Simulation summary

When AsS2 in P-1 is calculated with r2SCAN+rVV10 and r2SCAN, the average ħω_LO is 28 meV.
We ran r2SCAN+rVV10 and r2SCAN on AlBa3P3 in Cmce and found that its average ħω_LO is 28 meV.
When ZnAlAsS in R3m is calculated with DFT-r2SCAN, the average ħω_LO is 41 meV.
When WSe2 in P-6m2 is calculated with r2SCAN+rVV10 and r2SCAN, the average ħω_LO is 29 meV.
We ran DFT-r2SCAN on Ta2LaSrO3N3 in P1 and found that its average ħω_LO is 68 meV.
We ran DFT-r2SCAN on In3O3N in R-3m and found that its average ħω_LO is 63 meV.
We ran r2SCAN+rVV10 and r2SCAN on Sr4SbAsO in I4mm and found that its average ħω_LO is 25 meV.